DFT results

Calculations on In in place of Ge or Si at the interface of NiSi0.5Ge0.5(010) on Si0.5Ge0.5(001) (1.62×10¹⁴ per cm²) with r²SCAN (remark: an idealized interface; this method failed its lab check) yield an energy to transfer the dopant from the Si<sub>0.5</sub>Ge<sub>0.5</sub> interior to the interface of -0.98 eV, an energy to transfer the dopant from the NiSi<sub>0.5</sub>Ge<sub>0.5</sub> interior to the interface of -0.18 eV and a ΔE for solute transfer (bulk Si<sub>0.5</sub>Ge<sub>0.5</sub> → bulk NiSi<sub>0.5</sub>Ge<sub>0.5</sub>) of -0.80 eV.
Calculations on Se substituting for As at the Pt(001)/GaAs(001) interface (1.56×10¹⁴ per cm²) with r²SCAN (remark: the reference site may not be converged; a lone dopant may differ; an idealized interface; this method failed its lab check on Si and Ge) yield an energy to transfer the dopant from the GaAs interior to the interface of -1.20 eV.
With r²SCAN, we obtain for In in place of Al or Ga at the interface of Al0.25Ga0.75As on GaAs(001) (0.78×10¹⁴ per cm²) an energy to transfer the dopant from the GaAs interior to the interface of -0.03 eV, an energy to transfer the dopant from the Al<sub>0.25</sub>Ga<sub>0.75</sub>As interior to the interface of 0.00 eV and a change in the band discontinuities ΔE<sub>v</sub> and ΔE<sub>c</sub> (Al<sub>0.25</sub>Ga<sub>0.75</sub>As minus GaAs) of 0.00 eV.
Calculations on Te substituting for P at the Au(001)/InP(001) interface (1.43×10¹⁴ per cm²) with r²SCAN (remark: the reference site may not be converged; a lone dopant may differ; an idealized interface; this method failed its lab check on Si and Ge) yield an energy to transfer the dopant from the InP interior to the interface of -0.87 eV.